Computed values

YInAl2O6 (space group Cm) by WC => unit cell volume 226.1 Å³, number of atoms in the cell 20
ordered Sn0.5Si0.5O2 (space group Pc) by rigid-ion Morse (force field) (remark: doubtful: it relaxed to a cell whose proportions differ from the given one's by over 8%) => unit cell volume (12 atoms) 199.2 Å³, volume per atom 16.60 Å³
cuprite (Cu2O) by DFT (PBE) => conventional cell volume (6 atoms) 79.95 Å³, volume per atom 13.32 Å³
YGaInN3 (space group P3m1) by MACE-MPA-0 (machine-learned potential) => unit cell volume 75.00 Å³, number of formula units Z 1, volume per atom 12.50 Å³
TaNbO5 (space group P2/m) by SevenNet-l3i5 (machine-learned potential) => unit cell volume 200.1 Å³, number of atoms in the cell 14
Hf2Hg (space group I4/mmm) by r2SCAN+rVV10 => volume of the conventional unit cell 127.4 Å³, number of atoms in the cell 6, volume per atom 21.23 Å³
InGa3Se4 (space group P3m1) by PBE+D3(BJ) => cell volume 205.6 Å³, number of formula units Z 1
Ta5Fe (space group C2/m) by PET-OMat-S (machine-learned potential) => unit cell volume (12 atoms) 203.9 Å³
Ga2SbP (space group Pmc21) by hybrid DFT (HSE06) => cell volume V 194.4 Å³, number of formula units Z 2
EuB2C2 (space group P4_2/mmc) by PBE+U => unit cell volume 117.9 Å³, number of formula units Z 2
Tl2Pb2Ge2O7 (space group P-3m1) by DFT (r2SCAN) => cell volume 237.1 Å³, number of formula units Z 1
L10 NiPd (space group P4/mmm) by EAM (force field) => volume of the unit cell (Z = 1) 26.27 Å³
Ge5Si3 (space group P3m1) by PET-OMat-S (machine-learned potential) => unit cell volume 179.2 Å³, number of formula units Z 1, volume per atom 22.40 Å³
Sr3ZrTiRuO9 (space group P3m1) by DFT (r2SCAN) => unit-cell volume 190.6 Å³, number of formula units Z 1
Ga2SiO5 (space group Cmcm) by hybrid DFT (HSE06) => cell volume (32 atoms) 319.6 Å³
AlInAs2 (space group P4/mmm) by DFT (PBEsol) => volume of the unit cell 80.80 Å³, number of formula units Z 1, volume per atom 20.20 Å³